compound  space group  method  states at the Fermi level per eV per atom of its element (Sr 4d)  states at the Fermi level per eV per atom of its element (Ir 5d)  states at the Fermi level per eV per atom of its element (O 2p)
Rb<sub>3</sub>Sr<sub>3</sub>IrO<sub>8</sub>  R-3m  r²SCAN  0.031  1.71  0.71